compound, symmetry, theory, result
YNiBN, P4/nmm, DFT (r2SCAN), volume of the unit cell (Z = 2) 90.72 Å³; volume per atom 11.34 Å³
K5RbS6, Amm2, r²SCAN+D4, unit cell volume (Z = 2) 739.0 Å³
Ca2InIO6, R3, DFT (r2SCAN), unit-cell volume (hexagonal axes) 461.8 Å³; number of atoms in the cell 30
T′-Pr2CuO4, I4/mmm, r²SCAN+U, cell volume V 196.8 Å³; number of formula units Z 2